InAlN<sub>2</sub> in P3m1
functional: G₀W₀@r2SCAN
calculated G₀W₀ quasiparticle band gap: 2.35 eV
expt.: Al0.5In0.5N (alloy, wurtzite, P63mc): optical gap 2.56 eV (film, sputtered on sapphire, degenerate n-type 10^20-10^21 cm-3, Burstein-Moss shifted)

Mg2V2O7 in P-3
functional: G₀W₀@r2SCAN
calculated G₀W₀ quasiparticle band gap: 3.82 eV

silicon monosulfide in Cmc2<sub>1</sub>
functional: G₀W₀@r2SCAN
calculated G₀W₀ quasiparticle band gap: 1.13 eV

yavapaiite-type BaGe(PO<sub>4</sub>)<sub>2</sub>
functional: G₀W₀@r2SCAN
calculated G₀W₀ quasiparticle band gap: 8.00 eV